Computed values

crystal; space group; theory; remark; result
SbGaTe3; P21/m, No. 11; r2SCAN+D3(BJ); -; "ρ 5.907 g/cm³; average distance from each atom to its closest neighbor 2.698 Å; lattice parameter along the a axis 8.579 Å; unit cell dimension b 4.301 Å; lattice constant c 9.128 Å; conventional unit cell angle β 106.5 degrees"
Fe73P18Hf9 metallic glass; -; r2SCAN; a learned potential made the glass; mass density 8.14 g/cm³
Y4O; C2/c; r2SCAN+rVV10; -; ρ 4.28 g/cm³
RaCd30SeS30; R-3, No. 148; r2SCANh; -; "ρ 6.00 g/cm³; ΔE vs. competing phases 104 meV atom⁻¹"
PbPdPt2O6; Cmmm, No. 65; r2SCAN; -; "ρ 10.65 g/cm³; average distance from each atom to its closest neighbor 2.062 Å; lattice parameter along the a axis 7.359 Å; unit cell dimension b 10.55 Å; lattice constant c 3.212 Å; average Pb-site bond length (8 nearest neighbors) 2.540 Å"
Li8CrMn2Si6F6; I4/mmm, No. 139; r2SCAN; -; "ρ 3.57 g/cm³; atomisation energy per atom 4.16 eV atom⁻¹"
CeGeO4; I41/amd, No. 141; r2SCAN; -; "ρ 5.64 g/cm³; atomisation energy per atom 5.93 eV atom⁻¹"
amorphous 47.3Al2O3–45TiO2–7.8La2O3 (mol%); -; r2SCAN+rVV10; a learned potential made the glass; mass density 3.90 g/cm³
Na2BeB2O5; C2/c, No. 15; r2SCAN; -; "ρ 2.53 g/cm³; ΔE vs. competing phases -14 meV atom⁻¹; atomisation energy per atom 5.81 eV atom⁻¹"
RbUF6; R-3, No. 148; PBEsol; -; "ρ 5.047 g/cm³; average distance from each atom to its closest neighbor 2.185 Å; lattice parameter along the a axis 7.839 Å; lattice constant c 8.114 Å; average Rb-site bond length (12 nearest neighbors) 3.114 Å"
Mn2Fe; I4/mmm; r2SCAN; -; "ρ 7.06 g/cm³; ΔE vs. competing phases 50 meV atom⁻¹; atomisation energy per atom 3.66 eV atom⁻¹; Fermi-level density of states 0.72 per eV per atom"
Ta5Ge2As; I4/mcm; r2SCAN+rVV10; -; "ρ 14.31 g/cm³; ΔE vs. competing phases 72 meV atom⁻¹; atomisation energy per atom 6.96 eV atom⁻¹; Fermi-level density of states 0.46 per eV per atom"